PdCu8 in I4/mmm, +2.4% uniaxial strain along [001]
functional: DFT-HSE06
remark: doubtful: the k-mesh, or the interpolation on it, may be too coarse
DOS within ~0.2 eV of EF: 0.208 states/eV per atom

1T-VSe2, P = 0.5 GPa
functional: r2SCAN+D3(BJ)+SOC
DOS within ~0.2 eV of EF: 0.517 states/eV per atom
largest on-site spin moment: 1.316 Bohr magnetons
maximum absolute site-resolved orbital moment m_orb: 0.026 Bohr magnetons

Hf5ZrN2 in C2
functional: BEEF-vdW
DOS within ~0.2 eV of EF: 0.713 states/eV per atom

Cu2AuIn in P4/mmm
functional: DFT-r2SCAN
DOS within ~0.2 eV of EF: 0.271 states/eV per atom
⟨vF⟩: 11.87 10⁵ m/s
isotropic shear modulus μ (Hill approximation): 36.90 GPa
VRH Young's modulus: 101.2 GPa
C11: 174.3 GPa
C12: 107.1 GPa

cubic CuZn3Te4 in P-43m, cubic, +1% (110) biaxial strain
functional: DFT-HSE06
remark: doubtful: the k-mesh, or the interpolation on it, may be too coarse
DOS within ~0.2 eV of EF: 0.400 states/eV per atom

tetragonal RuNi2Pt2Pd in P4/mmm, tetragonal, +2% (001) biaxial strain
functional: WC
DOS within ~0.2 eV of EF: 1.550 states/eV per atom
spin polarization ratio near the Fermi energy: -39.17 %
largest on-site spin moment: 0.550 Bohr magnetons

rhombohedral Ag3CuSe2 in R32, rhombohedral, -1% (11-20) biaxial strain
functional: vdW-DF-C09
DOS within ~0.2 eV of EF: 0.055 states/eV per atom
strain energy: 0.817 meV/atom
mean in-plane stress σ∥ (positive = tensile): -0.671 GPa

rhombohedral RuCo3GeSi3 in R3, rhombohedral, -2% (0001) biaxial strain
functional: DFT-PBEsol
DOS within ~0.2 eV of EF: 0.578 states/eV per atom
spin polarization ratio near the Fermi energy: -30.00 %
largest on-site spin moment: 0.268 Bohr magnetons
strain energy: 11.29 meV/atom
mean in-plane stress σ∥ (positive = tensile): -8.091 GPa

cubic HfFe5 in F-43m, cubic, P = 7.5 GPa
functional: DFT (LDA)
DOS within ~0.2 eV of EF: 1.345 states/eV per atom
spin polarization ratio near the Fermi energy: -32.35 %
largest on-site spin moment: 2.498 Bohr magnetons

Lu2BiO2, (101) film, about 7 Å thick (on the ordered crystal's own axes), with La for the outermost Lu
functional: HSE12+SOC
DOS within ~0.2 eV of EF: 0.221 states/eV per atom

CoPt3Ni4 in P4/mmm
functional: DFT-r2SCAN
DOS within ~0.2 eV of EF: 1.074 states/eV per atom
spin polarization ratio near the Fermi energy: -66.22 %
isotropic shear modulus μ (Hill approximation): 89.73 GPa
VRH Young's modulus: 238.2 GPa
C11: 353.1 GPa
C12: 154.4 GPa

Fe2SnGe in Fm-3m
functional: DFT-r2SCAN
DOS within ~0.2 eV of EF: 0.314 states/eV per atom
⟨vF⟩: 3.286 10⁵ m/s

orthorhombic NbWRhCu in Pmm2, orthorhombic
functional: DFT-PBEsol
DOS within ~0.2 eV of EF: 0.633 states/eV per atom
⟨vF⟩: 4.277 10⁵ m/s
Drude plasma energy ħω_p averaged over directions: 5.135 eV
mean ρ0 × λ over crystal directions: 9.607 10⁻¹⁶ Ω m²

rhombohedral LaNiCu2 in R3m, rhombohedral
functional: DFT-PBEsol
DOS within ~0.2 eV of EF: 0.554 states/eV per atom
⟨vF⟩: 3.546 10⁵ m/s
isotropic shear modulus μ (Hill approximation): 31.20 GPa
VRH Young's modulus: 84.04 GPa
C11: 161.0 GPa
C12: 73.18 GPa

monoclinic CuAu2 in C2/m, monoclinic
functional: DFT-PBEsol
DOS within ~0.2 eV of EF: 0.273 states/eV per atom

HfGe2 in Fddd
functional: LDA (VWN)
DOS within ~0.2 eV of EF: 0.336 states/eV per atom

TaSe2 in P63/mmc
functional: SCAN+rVV10
DOS within ~0.2 eV of EF: 0.506 states/eV per atom

cubic K2TaBr6 in Fm-3m, cubic, +2.4% uniaxial deformation along [110], cell otherwise fixed
functional: PBEsol+SOC
DOS within ~0.2 eV of EF: 0.847 states/eV per atom

cubic CmPt2 in Fd-3m, cubic, +1% axial strain in the [111] direction
functional: rVV10
DOS within ~0.2 eV of EF: 0.485 states/eV per atom
spin polarization ratio near the Fermi energy: -0.34 %
largest on-site spin moment: 6.713 Bohr magnetons

Y2Sc2Se3S in Pm, -3% biaxial strain in the (001) plane, other dimensions held
functional: HISS
DOS within ~0.2 eV of EF: 0.126 states/eV per atom
strain energy: 26.34 meV/atom
mean in-plane stress σ∥ (positive = tensile): -7.051 GPa

orthorhombic Mo5Al in Cmmm, orthorhombic, cell parameters taken from Ta5Al
functional: SCAN
DOS within ~0.2 eV of EF: 0.960 states/eV per atom

CrPd5Au6 in Immm, (001) surface, 6.0 Å film
functional: DFT-r2SCAN
remark: not the ground state
DOS within ~0.2 eV of EF: 0.752 states/eV per atom
spin polarization ratio near the Fermi energy: 36.17 %
largest on-site spin moment: 3.687 Bohr magnetons

rock-salt GaTe in Fm-3m, +1% uniaxial strain along [110]
functional: DFT-PBEsol
DOS within ~0.2 eV of EF: 0.388 states/eV per atom
⟨vF⟩: 11.71 10⁵ m/s
strain energy: 0.260 meV/atom
uniaxial stress (+ tensile, − compressive): 0.463 GPa

monoclinic Sc3Se2S2 in C2/m, monoclinic, -1% axial strain in the [010] direction
functional: DFT-r2SCAN
DOS within ~0.2 eV of EF: 0.438 states/eV per atom
strain energy: 0.806 meV/atom
uniaxial stress (+ tensile, − compressive): -1.085 GPa

trigonal Nb2CN in P3m1, trigonal
functional: DFT-r2SCAN
DOS within ~0.2 eV of EF: 0.643 states/eV per atom

cubic Mn8N in Fm-3m, cubic
functional: DFT-r2SCAN
remark: doubtful
DOS within ~0.2 eV of EF: 0.685 states/eV per atom
spin polarization ratio near the Fermi energy: -41.30 %
largest on-site spin moment: 3.323 Bohr magnetons

rhombohedral TiS2 in R-3m, rhombohedral, P = 4 GPa
functional: DFT (LDA)
DOS within ~0.2 eV of EF: 0.246 states/eV per atom
⟨vF⟩: 3.798 10⁵ m/s

trigonal TiSi3VC5 in P3m1, trigonal
functional: DFT-PBEsol
DOS within ~0.2 eV of EF: 0.346 states/eV per atom

tetragonal Sc3Pd2Ni in P4/mmm, tetragonal, -1% axial strain in the [110] direction
functional: DFT-r2SCAN
DOS within ~0.2 eV of EF: 0.579 states/eV per atom
strain energy: 0.472 meV/atom
uniaxial stress (+ tensile, − compressive): -1.148 GPa

ZrPtIn in F-43m
functional: MS1
DOS within ~0.2 eV of EF: 1.903 states/eV per atom
⟨vF⟩: 1.640 10⁵ m/s

HfCuSn in P63mc, -1% uniaxial strain along [1-100]
functional: DFT-HSE06
DOS within ~0.2 eV of EF: 0.239 states/eV per atom
strain energy: 1.019 meV/atom
uniaxial stress (+ tensile, − compressive): -1.727 GPa

monoclinic Mn2Fe3Co2Pt in C2/m, monoclinic, +3.6% axial strain in the [001] direction
functional: vdW-DF2
DOS within ~0.2 eV of EF: 0.853 states/eV per atom
spin polarization ratio near the Fermi energy: 5.01 %
largest on-site spin moment: 2.904 Bohr magnetons